We ran DFT (r2SCAN) on TiRb<sub>2</sub>CsF<sub>7</sub> (P4/mbm) and found that its distance to the next valence band is 0.00 eV. We ran r2SCAN+rVV10 on SnTbRbBr<sub>6</sub> (P312) and found that its distance to the next valence band is 1.10 eV. We ran DFT (r2SCAN) on NbAg<sub>3</sub>I<sub>2</sub>F<sub>6</sub> (C2/m) and found that its distance to the next valence band is 0.26 eV. When Sr<sub>5</sub>P<sub>4</sub> (Cmce) is calculated with r2SCAN+rVV10, the distance to the next valence band is 0.33 eV. When C<sub>10</sub>H<sub>13</sub>NaO<sub>9</sub> (P-1) is calculated with r2SCAN+rVV10, the distance to the next valence band is 0.00 eV. We ran r2SCAN+rVV10 on Ge<sub>3</sub>As<sub>2</sub>Se<sub>6</sub> (R-3m) and found that its distance to the next valence band is 0.37 eV. We ran r2SCAN+rVV10 on Ca<sub>2</sub>K<sub>2</sub>SbP (P4mm) and found that its distance to the next valence band is 0.00 eV. We ran DFT (r2SCAN) on Al<sub>2</sub>ZnSe<sub>3</sub>S (P1) and found that its distance to the next valence band is 0.01 eV.